Calculated properties

r2SCAN+SOC run on Ti2HfC (P6_3/mmc) finished: unit-cell volume = 122.4 Å³, number of formula units Z = 2
r²SCAN run on LiEu2CuSb2 (P-3m1) finished: conventional cell volume = 304.2 Å³, number of atoms in the cell = 12
r2SCAN+rVV10 run on K3MgCd2Cl9 (P-3m1) finished: volume of the unit cell = 394.3 Å³, number of atoms in the cell = 15
r2SCAN+U run on Cs3NiSiO5 (P21) finished: cell volume V = 415.8 Å³, number of atoms in the cell = 20, volume per atom = 20.79 Å³
vdW-DF-cx run on Pd3Al2 (I4/mmm) finished: unit cell volume = 142.3 Å³, number of atoms in the cell = 10, volume per atom = 14.23 Å³
r2SCAN-L run on Ba2PtO4 (Pbam) finished: volume of the unit cell (14 atoms) = 228.0 Å³, volume per atom = 16.28 Å³
GGA-PBEsol run on IrSbTe (Pca2_1) finished: conventional cell volume = 262.6 Å³, number of formula units Z = 4
r2SCAN+U run on Ca2CrNbO6 (P2_1/c) finished: volume of the conventional unit cell (20 atoms) = 229.6 Å³
r²SCAN run on Ca2Rh2Sb (C2/c) finished: volume of the unit cell (Z = 4) = 438.3 Å³, volume per atom = 21.91 Å³
r²SCAN run on Y7Ga16Sb (Cm) finished: conventional cell volume (48 atoms) = 1010 Å³
TPSS run on PbSnTe2 (P4/mmm) finished: unit cell volume = 135.2 Å³, number of formula units Z = 1, volume per atom = 33.81 Å³
GGA-PBE run on Fe2Ga (P6_3/mmc) finished: unit cell volume (6 atoms) = 74.88 Å³
r²SCAN run on ZnTaVO6 (Cm) (remark: doubtful) finished: cell volume = 209.5 Å³, number of atoms in the cell = 18
rev-vdW-DF2 run on Mo3VS8 (P-6m2) finished: conventional cell volume (Z = 1) = 211.8 Å³
PET-OMAD-S (machine-learned potential) run on KCu3S2 (C2/m) finished: unit-cell volume = 412.3 Å³, number of atoms in the cell = 24
r2SCAN+rVV10 run on Ta6MoW4Co (Imm2) finished: conventional cell volume (Z = 2) = 389.7 Å³